First-principles data

With DFT-r2SCAN, we obtain for a silicon dopant on a gallium site (SiGa) (site 2 of 3) in ordered Ga₀.₆₂₅Al₀.₃₇₅Sb (Cm) (Si doping level: 20%) a lattice parameter a of 15.15 Å, a cell parameter along the b axis of 8.727 Å, a lattice parameter c of 7.532 Å, an avg. dopant–NN distance (4 neighbors) of 2.653 Å and a relative change in volume per atom of 0.757 %.

Calculations on Ru₂Ba₆ON₆ (R3̄) with DFT-r2SCAN yield an EFG tensor eigenvalue Vzz for Ba of -9.66 ×10²¹ V/m², a barium electric field gradient (EFG) asymmetry parameter of 0.59, a size of the Ba NMR quadrupolar coupling CQ of 55.1 MHz, a highest-frequency Ba NQR line of 29.1 MHz, an EFG tensor eigenvalue Vzz for Ru of 4.91 ×10²¹ V/m² and a ruthenium electric field gradient (EFG) asymmetry parameter of 0.00.

Calculations on Al₃NiIr₂Ti₃ (P6̄2m) ((0001) plane strained biaxially by +4.5%) with r2SCAN+rVV10 yield a DOS near EF (about ±0.2 eV) of 0.474 states/eV per atom, an E(ε) − E(0) of 60.04 meV/atom and a mean in-plane stress (negative in compression) of 13.63 GPa.

Calculations on NaLi2BiBr6 (R3) with WC yield a lowest zone-center optical phonon frequency (negative if imaginary) of 51.11 cm⁻¹.

Calculations on La6AgTe8 (R-3) with r2SCAN+rVV10 yield a net magnetic moment μ of 0.0 μB/atom.

Calculations on ZnAgZrMg (F4̄3m) with DFT-r2SCAN yield a Zr 4d orbital occupancy per atom of 3.7, a Zr 4d-band center vs. EF (occupied states) of -2.08 eV, an Ag 4d orbital occupancy per atom of 9.7, an Ag 4d-band center vs. EF (occupied states) of -5.67 eV, a Zn 3d orbital occupancy per atom of 9.9 and a Zn 3d-band center vs. EF (occupied states) of -7.56 eV.

Calculations on C₉H₉NNaO₇PS (P1̄) with r2SCAN+rVV10 shifted to the HSE06 gap yield an index of refraction at 589 nm along a principal axis tilted 47° from b of 1.59, a principal refractive index at 589 nm (axis inclined 35° to c) of 1.89 and a refractive index at 589 nm for light polarized at 33° to a of 2.00.

Calculations on Pt₄RuTa (F4̄3m) (constrained to the TaRuNi₄ lattice) with DFT-PBEsol yield a lowest zone-center optical phonon frequency (negative if imaginary) of -121.1 cm⁻¹.

With Boltzmann equation in PET-MAD, on a structure that the potential relaxed and DFT didn't, we obtain for SnMgTl₂Te₄ (I4̄2m) (temperature: 300) a MLIP-BTE average phonon linewidth normalized by frequency at 300 K of 16.32 %.

With DFT-r2SCAN, we obtain for a random alloy of Sc0.25Y0.75B12 (Fm-3m) an average Sc–B bond length of 2.76 Å and an average Y–B bond length of 2.78 Å.

With DFT-PBEsol, we obtain for MgBe2ZnSe3S (Cm) a static dielectric constant ε0 of 9.

Calculations on CuLi₂I₄ (P4̄2m) with r2SCAN+rVV10 yield a conduction-band effective mass parallel to the ab plane of 2.8 mₑ and an effective electron mass in the c direction of 1.6 mₑ.

Calculations on C₁₂H₁₄I₂N₂Zn (C2/c) with r2SCAN+rVV10 yield a computed minimum direct band gap of 4.26 eV and a computed Eg (with SOC) of 4.06 eV.

With r2SCAN+U shifted to the HSE06 gap, we obtain for NiRbAsF₆ (P3) a long-wavelength index of refraction of 1.53, a high-frequency dielectric constant of 2.33, a refractive index at a wavelength of 589 nm of 1.54, an optical birefringence (λ → ∞) of 0.056, a double refraction for 589 nm light of 0.061 and an Abbe number of 45.

Calculations on Ga₂Co₂La (I4/mmm) with DFT-r2SCAN yield a d ln μ/d ln V of the magnetic moment μ of 1.89 and an incompressibility K of 81.3 GPa.

With r2SCAN+U, we obtain for low-temperature TiNaSi₂O₆ pyroxene (at 600 kelvin) a phonon frequency below which 50% of the heat is carried for a grain size of 100 nm of 109 cm⁻¹ and a phonon frequency below which 90% of the heat is carried for a grain size of 100 nm of 551 cm⁻¹.

Calculations on NpTeI (Pmmn) with r2SCAN+rVV10 yield an in-plane hole mass of 0.68 mₑ, a hole density-of-states effective mass of 2.2 mₑ, an effective density of states at the valence band edge at 300 K of 8e+19 cm^-3, an energy offset ΔE to the next same-spin valence band of 0.28 eV and an energy separation between the spin-up and spin-down valence-band maxima of 0.10 eV.

With DFT-r2SCAN, we obtain for CuIr₂Fe (R3̄m) a Fe-projected spin moment magnitude from a calculation with spin-orbit coupling of 3.05 Bohr magnetons and an Ir-projected spin moment magnitude from a calculation with spin-orbit coupling of 0.21 Bohr magnetons.

With r2SCAN+rVV10 with HSE06 band edges, we obtain for a fluorine dopant on an oxygen site (FO) in Mo₂ZrO₈ (C2/m) (4i site, fractional coordinates 0.39, 0, 0.63, growth regime where this defect forms most readily) (remark: further charges may be stable) a defect formation energy at the valence band maximum (q = +1) of -2.40 eV and a defect formation energy at the valence band maximum (q = 0) of 0.61 eV.

With DFT-r2SCAN, we obtain for Sn₃Sr₇O₂ (Cmmm) a Fermi-level density of states g(EF) in the presence of SOC of 0.33 per eV per atom.

With DFT-r2SCAN, we obtain for Mg6PdAu2 (P-3m1) a real part of the dielectric constant at a wavelength of 633 nm of -20 and an imaginary part of the dielectric function at 633 nm of 22.

With DFT-HSE06, we obtain for P on Si's site in LiAlSi2O6 (C2/c) an E(+/−) - E_VBM of 5.72 eV and an E_CBM - E(+/−) of 1.82 eV.

With r2SCAN+U+rVV10, we obtain for K4W2OCl10 (I4/mmm) an energy above the convex hull of 0.0 meV/atom and a ρ of 3.40 g cm⁻³.

With r2SCAN with HSE06 band edges, we obtain for an oxygen-site vacancy (VO) in PrNaO₂ (I4₁/amd) (remark: further charges may be stable; 4f levels left out) an E(2+/+) - E_VBM of 2.36 eV, an E_CBM - E(2+/+) of 2.38 eV, an E(+/0) - E_VBM of 3.69 eV and an E_CBM - E(+/0) of 1.05 eV.

Calculations on Ga₂Cu₈Mn (C2/m) with DFT-r2SCAN yield a density of states at the Fermi level of 0.27 per eV per atom.

With DFT-r2SCAN, we obtain for Ti substituting for Zr (site 2 of 3) in Zr3Al2 (P42/mnm) (1 in 24) a lattice parameter a of 7.646 Å, a lattice parameter c of 6.953 Å, an avg. dopant–NN distance (6 neighbors) of 2.830 Å and a relative change in volume per atom of -0.749 %.

With HSE06 + SOC, we obtain for MgSe₁₋ₓTeₓ (x = 0.1875)/AlP₁₋ₓSbₓ (x = 0.875) on a (110) GaSb substrate a VBO (MgSe₀.₈₁₂₅Te₀.₁₈₇₅ relative to AlP₀.₁₂₅Sb₀.₈₇₅) of -1.709 eV, a computed bandgap of MgSe₀.₈₁₂₅Te₀.₁₈₇₅ of 2.832 eV and a computed bandgap of AlP₀.₁₂₅Sb₀.₈₇₅ of 1.445 eV.

With r2SCAN+rVV10, with faces that a learned potential relaxed and DFT didn't, we obtain for Pd9Se (P4/nmm) a formation energy of a 5 nm nanoparticle from MLIP-relaxed slabs (no DFT relaxation) of 0.079 eV/atom.

Calculations on In₂RhLa (Cmcm) with DFT-r2SCAN yield a real part of the dielectric constant at a wavelength of 633 nm of 7.3 and an imaginary part of the dielectric function at 633 nm of 22.

Calculations on Na₂TeCl₆ (R3̄) with r2SCAN+rVV10 yield an energy separation between the two highest valence bands of 0.89 eV.

With DFT-HSE06, we obtain for InHg₂TlF₈ (P1̄) a computed minimum direct band gap of 3.45 eV, a computed Eg (with SOC) of 2.81 eV and a computed direct gap Eg,dir with spin-orbit coupling included of 3.43 eV.

With r2SCAN with HSE06's shift, we obtain for melt-quenched amorphous Si₀.₉₅B₀.₀₅O₁.₄₃₆N₀.₃₅₉ (remark: a learned potential made the glass) a computed Tauc optical gap of 5.91 eV and a refractive index (633 nm) of 1.547.